MgMnV4O12 in C2 was studied in r2SCAN+U, where its bulk modulus B_0 equals 57 GPa.

Within PET-OMAD-S (machine-learned potential), Zn₂AuZr in F4̄3m, cubic is found to have a bulk modulus B_0 of 126 GPa.

Within r2SCAN+U, PdNiBa₂O₅ in Cmc2₁, orthorhombic is found to have a bulk modulus B_0 of 85 GPa.

NbTa₄Ge₃ in I4/mcm, tetragonal was studied in r²SCAN, where its bulk modulus B_0 equals 210 GPa.

PdMo₂Hf₃ in Cmmm, orthorhombic was studied in r²SCAN, where its bulk modulus B_0 equals 164 GPa.

Ba2GeO2Te2 in P21/m was studied in r2SCAN+rVV10, where its bulk modulus B_0 equals 40 GPa.

Within r²SCAN, CuNi₄Nd in Cmmm, orthorhombic is found to have a bulk modulus B_0 of 146 GPa.

Within r2SCAN+rVV10, Cu2HgSnSe3S in Cm is found to have a bulk modulus B_0 of 66 GPa.

La2Zn5Al in Cmcm was studied in r2SCAN+rVV10, where its bulk modulus B_0 equals 71 GPa.

Within r²SCAN, Al₅Rh₄Ni in P4/mmm, tetragonal is found to have a bulk modulus B_0 of 207 GPa.

Within r²SCAN, ZrLaSbO₆ in P3̄1c, trigonal is found to have a bulk modulus B_0 of 137 GPa.

IrRuCaP₂ in P3₂21, trigonal was studied in r²SCAN, where its bulk modulus B_0 equals 149 GPa.

Within r²SCAN, PdSeO₃ in Pnma, orthorhombic is found to have a bulk modulus B_0 of 34 GPa.

Within r²SCAN, Zr₂Ge in I4/mcm, tetragonal is found to have a bulk modulus B_0 of 127 GPa.

Within r2SCAN+rVV10, ordered Ba₃As₁.₅P₀.₅ in P2₁/c, monoclinic is found to have a bulk modulus B_0 of 28 GPa.

GaV₂TiC₂ in P6₃/mmc, hexagonal was studied in r²SCAN, where its bulk modulus B_0 equals 204 GPa.

Within GGA-PBEsol, Nb6WZn in I4/mmm is found to have a bulk modulus B_0 of 189 GPa.

Al₆PtY in P4/mmm, tetragonal was studied in r²SCAN, where its bulk modulus B_0 equals 99 GPa.

C₁₂H₈CdN₈S₂ in P1̄, triclinic was studied in r2SCAN+rVV10, where its bulk modulus B_0 equals 17 GPa.

Within r2SCAN+rVV10, La₅P₄F in I4, tetragonal is found to have a bulk modulus B_0 of 65 GPa.

Within r²SCAN, ZrHf₂ScN₄ in P2/m, monoclinic is found to have a bulk modulus B_0 of 258 GPa.

Within r²SCAN, Hg3Ga2Sn6I14Br2Cl8 in P-1 is found to have a bulk modulus B_0 of 7 GPa.

Within r2SCAN+rVV10, AgMg2GeSe4 in I-42m is found to have a bulk modulus B_0 of 49 GPa.

Within PET-MAD-S 1.6 (machine-learned potential), Ga₃ZnLa in I4̄m2, tetragonal is found to have a bulk modulus B_0 of 77 GPa.